CaEuTh2P4 (space group R-3m, #166) was studied in r²SCAN+U, where its ΔE(2+ → 3+) equals 0.40 eV per ion and its volumetric shrinkage −ΔV/V on valence change from 2+ to 3+ equals 4.6 %.

Within r²SCAN+U, CaEuNH (space group R-3m, #166) is found to have a ΔE(2+ → 3+) of 0.33 eV per ion and a volumetric shrinkage −ΔV/V on valence change from 2+ to 3+ of 6.4 %.

Yb2NiGe (space group Amm2, #38) was studied in r²SCAN+U, where its ΔE(2+ → 3+) equals 0.04 eV per ion and its volumetric shrinkage −ΔV/V on valence change from 2+ to 3+ equals 11.7 %.